Calculated properties

Calculations on Ta2Nb3Au [P4/mmm] with r2SCAN meta-GGA yield an electric field gradient (EFG) Vzz at tantalum nuclei of 9.31 ×10²¹ V/m², an EFG asymmetry (Ta) of 0.00, an unsigned quadrupole coupling constant (QCC) of Ta of 713 MHz and a highest NQR transition frequency for Ta of 153 MHz.

Calculations on Sn₂GaCa₂ [C2/m, no. 12] with r2SCAN meta-GGA yield an electric field gradient (EFG) Vzz at gallium nuclei of 1.45 ×10²¹ V/m², an EFG asymmetry (Ga) of 0.69, an unsigned quadrupole coupling constant (QCC) of Ga of 5.98 MHz and a highest NQR transition frequency for Ga of 3.22 MHz.

With r2SCAN+rVV10, we obtain for C₁₃H₁₁ClN₂O₂ [P2₁, no. 4] an electric field gradient (EFG) Vzz at chlorine nuclei of 34.1 ×10²¹ V/m², an EFG asymmetry (Cl) of 0.13, an unsigned quadrupole coupling constant (QCC) of Cl of 67.3 MHz and a highest NQR transition frequency for Cl of 33.7 MHz.

Calculations on AcNaI₄ [C2/m, no. 12] with r2SCAN+rVV10 yield an electric field gradient (EFG) Vzz at sodium nuclei of 0.33 ×10²¹ V/m², an EFG asymmetry (Na) of 0.64, an unsigned quadrupole coupling constant (QCC) of Na of 0.832 MHz, a highest NQR transition frequency for Na of 0.443 MHz, an electric field gradient (EFG) Vzz at actinium nuclei of -16.0 ×10²¹ V/m² and an EFG asymmetry (Ac) of 0.36.

Calculations on AgCr2PaO8 [I-4m2] with r2SCAN meta-GGA yield an electric field gradient (EFG) Vzz at silver nuclei of 1.91 ×10²¹ V/m² and an EFG asymmetry (Ag) of 0.00.

With r2SCAN meta-GGA, we obtain for Ba8Bi4Zr3O24 [I4/mmm] an electric field gradient (EFG) Vzz at barium nuclei of -2.87 ×10²¹ V/m², an EFG asymmetry (Ba) of 0.14, an unsigned quadrupole coupling constant (QCC) of Ba of 16.4 MHz and a highest NQR transition frequency for Ba of 8.22 MHz.

With r2SCAN meta-GGA, we obtain for BaLiB₉O₁₅ [R3c, no. 161] an electric field gradient (EFG) Vzz at lithium nuclei of 0.30 ×10²¹ V/m², an EFG asymmetry (Li) of 0.00, an unsigned quadrupole coupling constant (QCC) of Li of 0.289 MHz, a highest NQR transition frequency for Li of 0.144 MHz, an electric field gradient (EFG) Vzz at barium nuclei of 9.12 ×10²¹ V/m² and an EFG asymmetry (Ba) of 0.00.

Calculations on WTeS [F4̄3m, no. 216] with r2SCAN meta-GGA yield an electric field gradient (EFG) Vzz at tungsten nuclei of -2.28 ×10²¹ V/m², an EFG asymmetry (W) of 0.00, an electric field gradient (EFG) Vzz at tellurium nuclei of 14.5 ×10²¹ V/m², an EFG asymmetry (Te) of 0.00, an electric field gradient (EFG) Vzz at sulfur nuclei of -4.07 ×10²¹ V/m² and an EFG asymmetry (S) of 0.00.